{"formula": "C10H8Ag3ClN2O4S2", "sg": "C2/c", "xc": "r2SCAN+rVV10", "average volume of chlorine atoms by Bader partitioning [Å3]": 5.5}
{"formula": "La5MgAl4", "sg": "P4/mmm", "xc": "r²SCAN", "bare Drude plasma energy [eV]": 2.43, "lowest bare plasma energy over all polarisations [eV]": 1.85, "lowest plasmon frequency [eV]": 11.73, "plasmonic quality factor −ε1/ε2 at 633 nm": 0.17, "αs (opaque sample) [%]": 38, "luminous transmittance of a 10 nm thick film [%]": 19}
{"formula": "Li2ZnSnF6", "sg": "R3", "xc": "r²SCAN", "in-plane (ab) electron effective mass [m₀]": 0.89, "electron effective mass along c [m₀]": 0.66}
{"formula": "Pd2Sn3", "sg": "P63/mmc", "xc": "r2SCAN+SOC", "DOS near EF (about ±0.2 eV) [states/eV per atom]": 0.312}
{"formula": "BaHSI", "sg": "P63mc", "xc": "PBEsol", "remark": "without LO-TO splitting", "top zone-centre optical mode [cm-1]": 2595}
{"formula": "Ca2OTe", "sg": "P4/nmm", "case": "electrons as charge carriers", "xc": "HSE06 + SOC", "S (300 K, doping 1e+18 cm⁻³) [uV/K]": -383, "S (300 K, doping 1e+19 cm⁻³) [uV/K]": -195, "S (300 K, doping 1e+20 cm⁻³) [uV/K]": -61}
{"formula": "AgHg2InSe2S2", "sg": "Cm", "xc": "GAM", "highest Γ-point phonon frequency of the simulation cell [cm-1]": 253.6}
{"formula": "Lu2(SO4)3", "sg": "R-3c", "xc": "r²SCAN", "vibrational free energy F_vib at T = 50 K [meV per atom]": 91, "vibrational free energy F_vib at T = 100 K [meV per atom]": 89, "vibrational free energy F_vib at T = 200 K [meV per atom]": 77, "vibrational free energy F_vib at T = 298 K [meV per atom]": 58, "vibrational free energy F_vib at T = 600 K [meV per atom]": -29, "vibrational free energy F_vib at T = 1000 K [meV per atom]": -196}
{"formula": "zircon-type ScAsO4", "case": "Mg(Sc) defect", "xc": "r2SCAN with HSE06 band edges", "ZPL energy for electron capture by the 0 charge state [eV]": 4.90, "Franck–Condon relaxation energy on electron trapping by the 0 charge state [eV]": 1.37, "mean energy of the phonons coupled to electron capture by a center of charge 0 [meV]": 62, "lower bound on the Huang–Rhys factor S for electron capture in charge state 0": 22.2, "configuration-coordinate crossing-point barrier for electron capture by the 0 charge state [eV]": 2.26, "PL peak position for radiative electron capture by the 0 charge state [eV]": 3.52}
{"formula": "Cs4CdNi3F12", "sg": "R-3m", "xc": "r2SCAN+U shifted to the HSE06 gap", "direct-transition absorption onset at α = 1 × 10⁴ cm⁻¹ [eV]": 6.11, "calculated onset–gap separation (E_onset − E_gap) [eV]": 0.21, "direct-transition absorption onset at α = 10 × 10⁴ cm⁻¹ [eV]": 7.51, "α at 589 nm (direct transitions only) [per μm]": 0.00, "ideal solar conversion efficiency of a 0.5 micron thick PV cell without phonon-assisted absorption [%]": 0.0}
{"formula": "Ba5Ti2Tc2O13", "sg": "Cmcm", "xc": "HSE06", "calculated smallest direct gap [eV]": 1.97}
{"formula": "NiCu2Zn5", "sg": "I4/mmm", "xc": "r²SCAN", "unscreened plasma frequency [eV]": 7.89, "vF,rms [×10⁵ m/s]": 10.1, "ρ0 × λ [×10⁻¹⁶ Ω m²]": 8.19, "min. plasma freq. [eV]": 7.53, "maximum plasma frequency [eV]": 8.07, "ρλ product along the best axis [×10⁻¹⁶ Ω m²]": 8.03}
{"formula": "SmRu2B2", "sg": "Fddd", "case": "(111) face", "xc": "r²SCAN", "E_surf [J/m2]": 1.9}
{"formula": "InTaO4", "sg": "C2/m", "case": "holes", "xc": "HSE06 + SOC", "maximum power factor divided by relaxation time at 300 K [×10¹⁰ W/(m K² s)]": 12, "maximum power factor divided by relaxation time at 600 K [×10¹⁰ W/(m K² s)]": 23, "maximum power factor divided by relaxation time at 900 K [×10¹⁰ W/(m K² s)]": 31}
{"formula": "Rh4PtZn2Sn", "sg": "P4/mmm", "xc": "r²SCAN", "color coordinate L*": 82, "redness (a*)": 0.00, "b*": 3, "C* (CIELAB color)": 3}
{"formula": "pseudobrookite Fe2TiO5", "case": "for T = 300 K", "xc": "r2SCAN+U", "wavenumber below which vibrational modes carry 50% of the heat current [cm-1]": 68, "wavenumber below which vibrational modes carry 90% of the heat current [cm-1]": 232}
{"formula": "YP5", "sg": "P21/m", "xc": "r²SCAN", "average self-force constant of Y [N/m]": 123, "average self-force constant of P [N/m]": 201}
{"formula": "CdBeSe2", "sg": "Pna21", "case": "interstitial Se", "xc": "HSE06", "charge-state transition level (+2/+1) referenced to the VBM [eV]": 0.36, "charge-state transition level (+2/+1) under the CBM [eV]": 2.45, "charge-state transition level (+1/0) referenced to the VBM [eV]": 0.47, "charge-state transition level (+1/0) under the CBM [eV]": 2.34, "charge-state transition level (0/−2) referenced to the VBM [eV]": 2.71, "charge-state transition level (0/−2) under the CBM [eV]": 0.10}
{"formula": "WNi3P5", "sg": "P21/m", "xc": "r2SCAN+rVV10", "average volume per atom [Å^3/atom]": 13}
{"formula": "La2RhGa", "sg": "Amm2", "xc": "SevenNet-l3i5 (machine-learned potential)", "remark": "doubtful: it relaxed to a cell whose proportions differ from the given one's by over 8%; without LO-TO splitting", "top zone-centre optical mode [cm-1]": 163}
{"formula": "Rb3CuMg2Cl9", "sg": "C2/m", "xc": "HSE06", "max abs(m) in Cu atomic spheres [μ_B]": 0.71}
{"formula": "Sc2Zn3Ga", "sg": "Pmm2", "xc": "r²SCAN", "C11 [GPa]": 121, "C12 [GPa]": 52.1, "C13 [GPa]": 50.8, "C22 [GPa]": 199, "C23 [GPa]": 45.2, "C33 [GPa]": 200}
{"formula": "WTaSi2", "sg": "P-6m2", "xc": "HSE06", "DOS near EF (about ±0.2 eV) [states/eV per atom]": 0.421, "mean carrier speed at the Fermi energy [10⁵ m/s]": 5.531}
{"formula": "Sc2(CN2)3", "sg": "R-3c", "xc": "r2SCAN+rVV10", "B0 [GPa]": 87}